Simulation summary

At the r2SCAN+rVV10 level, monoclinic C<sub>13</sub>H<sub>16</sub>O<sub>4</sub>S<sub>2</sub> (P2<sub>1</sub>) shows an E<sub>f</sub> of -0.23 eV/atom.
According to HSE06, orthorhombic calcium tantalum oxynitride (Pmc2<sub>1</sub>) has a calculated minimum vertical gap between the valence and conduction bands of 2.82 eV, a density of 7.23 g/cm^3 and an energy relative to competing phases of 13 meV atom⁻¹. Experiment gives CaTaO2N (perovskite, Pnma) a band gap of 2.4 eV.
According to r2SCAN+rVV10, amorphous Si50Bi39Hf11 oxide (remark: a learned potential made the glass; this method failed its lab check; its conductivities tend to be low) has a vibrational thermal conductivity at 600 K in the Allen–Feldman model of 0.600 W/m·K.
At the r2SCAN shifted to the HSE06 gap level, triclinic BaCa(O<sub>2</sub>)<sub>2</sub> (P-1) shows a refractive index for 589 nm light polarised at an angle of 32° to the a-axis of 1.73, a refractive index at 589 nm at 37° to the c axis of 1.77 and a refractive index n at 38° from [010] (λ = 589 nm) of 1.88.
According to r2SCAN + spin-orbit coupling, p-type transport in cubic K<sub>2</sub>Pt (Fm-3m) (remark: The undoped crystal's own electrons and holes change the coefficient by 10 μV/K or more up to 10¹⁸ per cm³ at 600 K and up to 10²⁰ at 900 K, and the second set's often at heavier doping and lower temperature too. Those values, of which some even have their sign reversed, hang on the gap, and on giving electrons and holes the same relaxation time. HSE06 gives these bands a gap of 1.79 eV; The holes are so heavy that they may hop rather than move in bands, which the calculation assumes) has a thermopower at 900 K for a doping level of 1e+18 cm⁻³ of -662 uV/K, a thermopower at 900 K for a doping level of 1e+19 cm⁻³ of -168 uV/K, a thermopower at 900 K for a doping level of 1e+20 cm⁻³ of 504 uV/K and a thermopower at 900 K for a doping level of 1e+21 cm⁻³ of 326 uV/K.
According to r2SCAN+rVV10, As<sub>35</sub>Si<sub>30</sub>S<sub>23</sub>Te<sub>12</sub> glass (remark: a learned potential made the glass) has a density of 3.487 g/cm^3, a modulus of elasticity in tension of 27.627 GPa, a mean number of nearest neighbours of 2.957, a mean bond distance of 2.363 Å and a formation energy E<sub>f</sub> of -0.155 eV/atom.
According to r2SCAN+rVV10, monoclinic AgScTe<sub>3</sub> (P2<sub>1</sub>/m) has a DOS at E<sub>F</sub> with SOC of 0.08 per eV per atom.
According to r2SCAN+rVV10, 1L indium monoselenide/magnesium(10-10) has an unrelaxed interfacial cleavage energy of 0.416 J m-2, an interlayer distance of 2.608 Å and a contact work function of 3.785 eV.
At the r2SCAN+U level, triclinic Eu<sub>2</sub>CuGe<sub>4</sub>O<sub>12</sub> (P-1) shows a VBM offset between the two spin channels of 0.45 eV and an onset of opposite-spin states above the bottom of the conduction band of 1.88 eV.
At the r2SCAN+rVV10 level, monoclinic gallium sesquisulfide (Cc) shows a density of 3.65 g/cm^3, an energy relative to competing phases of -36 meV atom⁻¹ and an E<sub>coh</sub> of 3.87 eV/atom. In the lab, Ga2S3 (Cc) shows a density of 3.65 g/cm³ (298 K) and a cohesive energy of 3.92 eV per atom (heats of formation).
According to G0W0@HSE06 with spin-orbit coupling, monoclinic osmium digermanide (C2/m) has a signed inversion gap at the G0W0 level (negative when bands are inverted) of 1.07 eV and a G0W0 class margin of 1.07 eV.
According to r2SCAN+U, tetragonal MnIrO<sub>4</sub> (I4<sub>1</sub>md) has a magnetic polarization J of 0.39 T and a spin polarization at the Fermi level of 47 %.
At the r²SCAN level, SrRh3P2 (C2/m) shows a shear modulus of elasticity of 68 GPa and a modulus of elasticity in tension of 179 GPa.
According to PBEsol, rhombohedral GdAl<sub>3</sub> (R-3m) has an intrinsic resistivity at 300 K of 21.0 μΩ-cm.
At the r2SCAN+rVV10 level, orthorhombic CsCuAm<sub>2</sub>Se<sub>4</sub> (Cmcm) shows an abs(m<sub>spin</sub>) on Cu (SOC) of 0.14 μ_B, an abs(m<sub>spin</sub>) on Am (SOC) of 5.85 μ_B and a total spin mag. moment incl. SO coupling of 11.72 μB per formula unit.
At the r2SCAN+rVV10 level, monoclinic La<sub>6</sub>Ru<sub>2</sub>PdBr<sub>3</sub> (C2/m) shows a density of states at the Fermi energy of 0.37 per eV per atom.
At the HSE06 level, AgAlO2 (I-42d) shows a wavenumber of the lowest-lying optical phonon at the Brillouin zone centre (negative if imaginary) of 62.72 cm-1.
According to r²SCAN, tetragonal Sc<sub>2</sub>Ru<sub>5</sub>GaB<sub>2</sub> (P4/mbm) has a d<sub>NN</sub>(Ru–B) of 2.18 Å, a d<sub>NN</sub>(Ru–Ga) of 2.59 Å and a d<sub>NN</sub>(Sc–B) of 2.63 Å.
According to PBEsol, YCrO3 (Pnma) (-0.8% uniaxial strain along [100]) (remark: not the ground state) has a calculated E<sub>gap</sub> of 0.96 eV.
According to HSE06, a holmium-for-silver substitution in tetragonal AgGaSiS<sub>4</sub> (I-4) (remark: 4f levels left out) has a (2+/0) CTL above the VBM of 2.20 eV, a (2+/0) CTL below the CBM of 1.36 eV, a (0/2-) CTL above the VBM of 3.28 eV and a (0/2-) CTL below the CBM of 0.27 eV.
At the r²SCAN level, tetragonal Cu<sub>2</sub>As (P4/nmm) shows a principal component of the electric field gradient at the arsenic site of -6.53 ×10²¹ V/m², an As quadrupolar asymmetry parameter η<sub>Q</sub> of 0.00, a magnitude of the As quadrupole coupling constant of 49.1 MHz and a frequency of the uppermost As NQR line of 24.5 MHz.
According to r2SCAN+rVV10, tetragonal Ba<sub>2</sub>AgZn<sub>3</sub>Sb<sub>4</sub> (P-4m2) has a reflectance dip wavelength of 720 nm and a reflectivity at the dip wavelength of 39 %.
According to HSEsol, the (1 0 1) facet of tetragonal VSn<sub>2</sub> (I4/mcm) (10.3 Å film) (remark: doubtful: it includes the strain energy of another functional's geometry) has a surface energy γ of 1.14 J m-2.
At the r2SCAN with HSE06 band edges level, an interstitial hydrogen atom in tetragonal Be<sub>2</sub>SnSiAs<sub>4</sub> (I-4) shows a (1+/1-) CTL above the VBM of 0.73 eV and a (1+/1-) CTL below the CBM of 0.58 eV.